Calculated properties

Calculations on FeMoO4Cl (P4/nmm, no. 129) with PBEsol+DMFT (remark: not the ground state) yield a maximum PM-phase persistent d-shell moment of 4.640 μ_B and a largest instantaneous d-shell moment m<sub>inst</sub> of 4.676 μ_B.
With PBEsol+DMFT, we obtain for CrP4 (C2/c) a maximum PM-phase persistent d-shell moment of 0.337 μ_B, a largest instantaneous d-shell moment m<sub>inst</sub> of 1.878 μ_B and a quasiparticle mass enhancement 1/Z of 1.331.
Calculations on CuGaW2O6 (R3) (+1.6% biaxial strain in the (0001) plane, other dimensions held) with PBEsol+DMFT yield a maximum PM-phase persistent d-shell moment of 0.005 μ_B, a largest instantaneous d-shell moment m<sub>inst</sub> of 0.206 μ_B and a quasiparticle mass enhancement 1/Z of 1.000.
With PBEsol+DMFT, we obtain for AuSnCo<sub>6</sub>In<sub>4</sub> (P3m1) a maximum PM-phase persistent d-shell moment of 1.785 μ_B and a largest instantaneous d-shell moment m<sub>inst</sub> of 1.946 μ_B.
With PBEsol+DMFT, we obtain for K2NiBr5 (P4/mmm) a maximum PM-phase persistent d-shell moment of 0.671 μ_B and a largest instantaneous d-shell moment m<sub>inst</sub> of 1.373 μ_B.
Calculations on FeCr<sub>2</sub>S<sub>4</sub> (C2/m) ((001) biaxial strain, ε = -0.8%) with PBEsol+DMFT yield a maximum PM-phase persistent d-shell moment of 0.705 μ_B, a largest instantaneous d-shell moment m<sub>inst</sub> of 2.093 μ_B and a quasiparticle mass enhancement 1/Z of 1.743.
With PBEsol+DMFT, we obtain for AlB2-type CrB<sub>2</sub> ((11-20) biaxial strain, ε = +2.25%) a maximum PM-phase persistent d-shell moment of 1.174 μ_B, a largest instantaneous d-shell moment m<sub>inst</sub> of 2.217 μ_B and a quasiparticle mass enhancement 1/Z of 2.887.
Calculations on CoB (Pnma) with PBEsol+DMFT yield a maximum PM-phase persistent d-shell moment of 0.000 μ_B, a largest instantaneous d-shell moment m<sub>inst</sub> of 1.402 μ_B and a quasiparticle mass enhancement 1/Z of 1.286.
With PBEsol+DMFT, we obtain for B20 MnSi (P2<sub>1</sub>3) a maximum PM-phase persistent d-shell moment of 0.795 μ_B, a largest instantaneous d-shell moment m<sub>inst</sub> of 2.037 μ_B and a quasiparticle mass enhancement 1/Z of 1.984.
With PBEsol+DMFT, we obtain for Co<sub>2</sub>Pd<sub>5</sub>Cu (I4/mmm) a maximum PM-phase persistent d-shell moment of 1.878 μ_B and a largest instantaneous d-shell moment m<sub>inst</sub> of 1.981 μ_B.
Calculations on MnAu<sub>4</sub>Ag (P4/mmm) with PBEsol+DMFT (remark: not the ground state) yield a maximum PM-phase persistent d-shell moment of 3.939 μ_B and a largest instantaneous d-shell moment m<sub>inst</sub> of 4.019 μ_B.
Calculations on the (11-20) surface of Pt3Ni (R-3m) (4.1 Å film) with PBEsol+DMFT yield a maximum PM-phase persistent d-shell moment of 0.781 μ_B and a largest instantaneous d-shell moment m<sub>inst</sub> of 1.063 μ_B.